DFT results

monoclinic Ba3Cu4O20SrY8 (Pm) by r2SCAN -> unit cell volume 488.5 Å³, number of formula units Z 1
La2ScInO6 (P21/c) by PBEsol -> cell volume (Z = 2) 269.9 Å³
HfO2 (P42/nmc) by rev-vdW-DF2 -> unit-cell volume (Z = 2) 65.25 Å³
tetragonal Cr5Mo3 (P4/mmm) by BEEF-vdW -> volume of the unit cell (8 atoms) 106.2 Å³
3R-calcium digermanide (R-3m) by PBEsol -> conventional cell volume (hexagonal axes, Z = 3) 211.8 Å³
tetragonal Bi3GePd4Sr2 (P-4m2) by r2SCAN -> unit cell volume (10 atoms) 241.6 Å³, volume per atom 24.16 Å³
trigonal EuMg2Sb2 (P-3m1) by r2SCAN -> unit-cell volume (5 atoms) 147.6 Å³
AgInSn2 (P4/mmm) by WC -> unit cell volume 96.33 Å³, number of formula units Z 1, volume per atom 24.08 Å³
monoclinic HfN4SnZn2 (Pc) by PET-OMat-S (machine-learned potential) -> unit cell volume (16 atoms) 221.2 Å³
Ti7NbMo2Ni2 (I4mm) by HSEsol -> unit cell volume (Z = 2) 358.0 Å³
monoclinic AlInN2 (Pm) by PBEsol -> volume of the conventional unit cell 125.7 Å³, number of formula units Z 3
orthorhombic CsErSe3Zn (Cmcm) by r²SCANh -> unit cell volume (Z = 4) 719.8 Å³, volume per atom 29.99 Å³
rhombohedral Nb2Ru3Sn2 (R3m) by PBEsol -> unit cell volume (hexagonal axes) 361.6 Å³, number of formula units Z 3, volume per atom 17.22 Å³
hexagonal Os7Pr23Tl4 (P63mc) by r2SCAN -> cell volume V 2008 Å³, number of formula units Z 2
ScPt2In (Fm-3m) by r2SCAN -> unit cell volume 280.6 Å³, number of formula units Z 4
TiPtAu2 (P4/mmm) by LAK (remark: doubtful: it relaxed to a cell whose proportions differ from the given one's by over 8%) -> cell volume V 70.52 Å³, number of formula units Z 1